DFT results

formula; space group; case; functional; remark; result
Sm3Co11B4; P6/mmm; -; r2SCAN; -; "total magnetic moment μ_tot excluding 4f electrons 10.17 μB per formula unit; non-4f contribution to the magnetisation 0.55 T"
intermetallic YPtSn; P31m; Ta_Y, 1 in 9; r²SCAN+SOC; -; density of electronic states g(E) within roughly 0.4 eV on either side of the Fermi level 0.305 states/eV per atom
Zr2AlSi2; Immm; -; r2SCAN; -; "Re(ε) at 633 nm 4.0; ε″(633 nm) 23"
gillespite (BaFeSi4O10); -; -; HSE06; -; calculated Eg^dir 4.37 eV
Ba2Mg4Ge3Bi; P-4m2; -; r2SCAN; -; "imaginary part of the dielectric constant due to interband transitions at 0.5 eV 4.8; imaginary part of the dielectric constant due to interband transitions at 0.75 eV 6.6; imaginary part of the dielectric constant due to interband transitions at 1 eV 4.4; imaginary part of the dielectric constant due to interband transitions at 1.25 eV 4.1; imaginary part of the dielectric constant due to interband transitions at 1.5 eV 6.0; imaginary part of the dielectric constant due to interband transitions at 2 eV 14"
HfAs8O18; C2/c; S_O, site 8f at 0.2 0.44 0.56, in the growth that favours it most; r²SCAN with HSE06 band edges; further charges may be stable; "defect formation energy of the +2 charge state for EF at the valence band edge 1.28 eV; defect formation energy of the +1 charge state for EF at the valence band edge 2.27 eV; defect formation energy of the 0 charge state for EF at the valence band edge 3.38 eV"
intermetallic Pt3Ag7; Amm2; -; r2SCAN; -; density of states at the Fermi level with spin-orbit coupling 0.32 per eV per atom
YGaSiGe; P4/mmm; -; rMGGAC; -; density of electronic states g(E) within roughly 0.2 eV on either side of the Fermi level 0.379 states/eV per atom
titanium oxide (Ti5O2); C2/m; -; r²SCAN+rVV10; -; formation energy from the elements -1.75 eV atom⁻¹
TiTaOs2; Fm-3m; (111) surface; r²SCAN+rVV10; -; electron work function 3.86 eV
WSSe; Pm; 2D form, 2 layers; r²SCAN+D3(BJ); -; energy of cleavage 0.48 J m⁻²
magnesium silver tin sulfide (MgAg2SnS4); I-42m; -; r2SCAN; doubtful; static k value 8.4
SiTe; Cmc21; -; r²SCAN+rVV10; -; "electron effective mass along the c axis 0.16 mₑ; conduction-band effective mass along b 0.32 mₑ; effective mass of electrons along the crystallographic a axis 0.40 mₑ"
Sr2CaAsN; Imma; holes; r²SCAN + spin-orbit coupling; The undoped crystal's own electrons and holes change the coefficient by 10 μV/K or more up to 10¹⁸ per cm³ at 900 K, and the second set's often at heavier doping and lower temperature too. Those values hang on the gap, and on giving electrons and holes the same relaxation time. r2SCAN usually makes a gap too narrow. HSE06 gives these bands a gap of 1.09 eV; "Seebeck coefficient at 900 K and a carrier concentration of 1e+18 cm⁻³ 341 uV/K; Seebeck coefficient at 900 K and a carrier concentration of 1e+19 cm⁻³ 437 uV/K; Seebeck coefficient at 900 K and a carrier concentration of 1e+20 cm⁻³ 265 uV/K; Seebeck coefficient at 900 K and a carrier concentration of 1e+21 cm⁻³ 140 uV/K"
magnesium manganese sulfide (MgMn2S4); I41/amd; -; r2SCAN; -; "Mn 3d partial density of states at the Fermi level per eV per Mn atom 0.35; S 3p partial density of states at the Fermi level per eV per S atom 0.27"
sodium lithium copper bromide (NaLi2CuBr4); I-42m; V_Br; r²SCAN+rVV10 with HSE06 band edges; further charges may be stable; "E(+1/-1) - E_VBM 2.65 eV; E_CBM - E(+1/-1) 1.38 eV"